DFT results

## Sc3AlO6 (R-3, No. 148)
r²SCAN results
flatness of the equilibrium shape: 1.01
elongation of the equilibrium shape: 1
formation energy of a 5 nm particle: -3.584 eV per atom